Computed values

formula, space group, theory, result
CuHf4P, "P4/mcc, tetragonal", r2SCAN+rVV10, width of the hyperbolic range of photon energy 0.00 eV; chroma C* 2; lightness L* 79; redness a* -1; yellowness b* 2; least plasma energy over polarisations 2.83 eV
YPd4In3, Im-3m, DFT-r2SCAN, width of the hyperbolic range of photon energy 0.00 eV; chroma C* 17; lightness L* 75; redness a* 14; yellowness b* 10; least plasma energy over polarisations 6.55 eV
NiBaSi, "Pnma, orthorhombic", r2SCAN+rVV10, width of the hyperbolic range of photon energy 0.00 eV; chroma C* 7; lightness L* 72; redness a* -1; yellowness b* 7; least plasma energy over polarisations 1.41 eV
Ir6Sc2P, "Fm-3m, cubic", DFT-r2SCAN, width of the hyperbolic range of photon energy 0.00 eV; chroma C* 6; lightness L* 82; redness a* -3; yellowness b* 5; least plasma energy over polarisations 3.77 eV
Au3Lu, "Pmmn, orthorhombic", r2SCAN+rVV10, width of the hyperbolic range of photon energy 0.00 eV; chroma C* 11; lightness L* 82; redness a* -1; yellowness b* 11; least plasma energy over polarisations 4.75 eV
NbSiS4, C2/m, DFT-r2SCAN, width of the hyperbolic range of photon energy 0.28 eV; chroma C* 9; lightness L* 49; redness a* 8; yellowness b* -5; least plasma energy over polarisations 0.13 eV
Ba7Ga4Sb9, Pmmn, r2SCAN+rVV10, width of the hyperbolic range of photon energy 0.44 eV; chroma C* 2; lightness L* 70; redness a* -1; yellowness b* -1; least plasma energy over polarisations 0.08 eV
InSb2Te, "R-3m, rhombohedral", DFT-r2SCAN, width of the hyperbolic range of photon energy 0.00 eV; chroma C* 6; lightness L* 71; redness a* -1; yellowness b* -6; share of sunlight that a flat surface absorbs 58 %
PdLuAs, "P-62m, hexagonal", DFT-r2SCAN, width of the hyperbolic range of photon energy 0.10 eV; chroma C* 3; lightness L* 72; redness a* 3; yellowness b* 1; share of sunlight that a flat surface absorbs 56 %
Al2Mg, "I41/amd, tetragonal", DFT-r2SCAN, width of the hyperbolic range of photon energy 0.00 eV; chroma C* 1; lightness L* 95; redness a* -1; yellowness b* -1; least plasma energy over polarisations 8.48 eV
MnP-type nickel monogermanide, -, DFT-r2SCAN, width of the hyperbolic range of photon energy 0.00 eV; chroma C* 6; lightness L* 79; redness a* 0.00; yellowness b* 6; least plasma energy over polarisations 4.61 eV
Nb2Te3, C2/m, r2SCAN+rVV10, width of the hyperbolic range of photon energy 0.00 eV; chroma C* 1; lightness L* 72; redness a* 1; yellowness b* 1; least plasma energy over polarisations 1.31 eV
TlCaNa2, "P4mm, tetragonal", r2SCAN+rVV10, width of the hyperbolic range of photon energy 0.00 eV; chroma C* 6; lightness L* 88; redness a* 1; yellowness b* 5; least plasma energy over polarisations 4.53 eV
ThPoTe3, "P4/nmm, tetragonal", DFT-r2SCAN, width of the hyperbolic range of photon energy 0.60 eV; chroma C* 8; lightness L* 75; redness a* 2; yellowness b* 7; least plasma energy over polarisations 0.17 eV
AlZn, "P63/mmc, hexagonal", DFT-r2SCAN, width of the hyperbolic range of photon energy 0.00 eV; chroma C* 1; lightness L* 96; redness a* -1; yellowness b* 1; least plasma energy over polarisations 9.02 eV
Ru2Sr2Ge, "Immm, orthorhombic", DFT-r2SCAN, width of the hyperbolic range of photon energy 0.26 eV; chroma C* 7; lightness L* 77; redness a* 2; yellowness b* 7; least plasma energy over polarisations 1.07 eV